[r²SCAN] FrBi(SO₄)₂ (space group R3̄): mean electron effective mass = 0.95 m_e
[r²SCAN] Na₂SnTeO₆ (space group P2₁/c): electron Frohlich coupling = 1.82, electron polaron binding = 122 meV, electron polaron mass = 0.69 m_e, hole Frohlich coupling = 5.82, mean longitudinal polar phonon = 65 meV